First-principles data

Crystal, Space group, Theory, Result
monoclinic C₆H₁₃FO₅, P2₁, r2SCAN+rVV10, conventional cell volume 374.0 Å³; number of atoms in the cell 50; volume per atom 7.480 Å³
rhombohedral MoB₆O₁₂, R3̄, r2SCAN+rVV10, "unit cell volume (hexagonal axes, 57 atoms) 714.2 Å³"
MnNi2P2, P21/m, r2SCAN+rVV10, cell volume V 137.1 Å³; number of formula units Z 2
hexagonal Sm₅ZrN₆, P6₃/mmc, r2SCAN meta-GGA, volume of the conventional unit cell 367.9 Å³; number of atoms in the cell 24
tetragonal CoRhBi, P4/nmm, r2SCAN+rVV10, volume of the conventional unit cell 104.6 Å³; number of formula units Z 2
triclinic ordered Mg₂ZrSn₀.₅Si₀.₅N₄, P1, DFT (PBE), unit cell volume (16 atoms) 214.4 Å³
monoclinic K₃AgHgSb₂, Pc, r2SCAN meta-GGA, conventional cell volume 554.5 Å³; number of atoms in the cell 14
Ca2MgNSb, P4/mmm, r2SCAN meta-GGA, cell volume (Z = 1) 103.3 Å³
Li4CaBi2, R-3m, r2SCAN meta-GGA, volume of the conventional unit cell (hexagonal axes) 488.0 Å³; number of formula units Z 3; volume per atom 23.24 Å³
trigonal Pb₂SiGe₃, P3m1, DFT (PBEsol), unit cell volume 167.3 Å³; number of formula units Z 1
orthorhombic La₂PtGe₃, Pmm2, r2SCAN meta-GGA, cell volume V (6 atoms) 139.7 Å³; volume per atom 23.29 Å³
GaTaO4, F-43m, optB86b-vdW, unit cell volume (24 atoms) 610.3 Å³
rhombohedral Sn₂SSe, R3̄m, DFT (PBE), unit cell volume (hexagonal axes) 314.9 Å³; number of formula units Z 3
Sc3WN5, P-1, r2SCAN meta-GGA, cell volume (Z = 2) 217.8 Å³
hexagonal CaPt₃Au₂, P6/mmm, r2SCAN meta-GGA, conventional cell volume (6 atoms) 114.3 Å³
monoclinic Ba₂MnH₇, Cm, WC, unit cell volume (Z = 2) 256.1 Å³